- CsDyHgTe₃ [Cmcm, No. 63], (010) facet: band alignment (HSE06, as a correction to r2SCAN+rVV10) margin for making hydrogen at pH 7 by HSE06 2.70 eV, margin for making oxygen at pH 7 by HSE06 -2.24 eV, limiting margin for splitting neutral water by HSE06 at the most stable face -2.24 eV